Q: What does Boltzmann equation in r2SCAN, with Hf's mass set to 91.2 give for Ba₃Hf₂O₇ (space group #139) (temperature: 300, grain: 20, mass of: Hf, mass: 91.2)?
A: The coherence fraction κC/(κP + κC) at room temperature from r2SCAN BTE calculations with one element's mass modified is 9.21 %, the Γ_4ph/Γ_total of heat-carrying phonons at room temperature (r2SCAN, BTE, mass of one element changed) is 17.0 %, the κ-weighted median phonon MFP at room temperature with mass substitution on one element (Boltzmann transport, r2SCAN meta-GGA) is 12.5 nm, the κph,a (300 K, r2SCAN BTE, modified mass for one atomic species) is 4.97 W m⁻¹ K⁻¹, the b-axis lattice thermal conductivity at room temperature (BTE, r2SCAN) with the atomic mass of one element changed is 4.97 W m⁻¹ K⁻¹ and the c-axis lattice thermal conductivity at room temperature from the Boltzmann transport equation in r2SCAN with the atomic mass of one element altered is 2.63 W m⁻¹ K⁻¹.